r2SCAN predicts that rhombohedral ZnCu$_4$NiSe$_8$ in R3m, #160 has a unit cell volume (hexagonal axes, 42 atoms) of 808.0 Å³.
r2SCAN+D3(BJ) predicts that hexagonal MgCu$_5$ in P-62m, #189 has a unit cell volume of 72.75 Å³ and a number of formula units Z of 1.
r2SCAN+rVV10 gives monoclinic GdTi$_3$Te$_6$ in C2/m, #12 a unit cell volume of 574.0 Å³, a number of formula units Z of 2 and a volume per atom of 28.70 Å³.
SevenNet-0 (machine-learned potential) predicts that GdScO3 in P3m1 has a unit cell volume of 64.92 Å³, a number of atoms in the cell of 5 and a volume per atom of 12.98 Å³.
PBEsol gives ScAlN2 in I-42d a unit cell volume of 195.8 Å³, a number of atoms in the cell of 16 and a volume per atom of 12.24 Å³.
PET-OMat-S+D3(BJ) (machine-learned potential) predicts that monoclinic CsKLaBiTe$_4$ in P2/m, #10 has a unit cell volume of 316.8 Å³, a number of formula units Z of 1 and a volume per atom of 39.60 Å³.
HSE06 predicts that CsNaS in P-6m2 has a unit cell volume (Z = 1) of 97.81 Å³.
PBE gives hexagonal SrYbIn$_2$Sn$_2$ in P-6m2, #187 a unit cell volume (6 atoms) of 185.9 Å³ and a volume per atom of 30.99 Å³.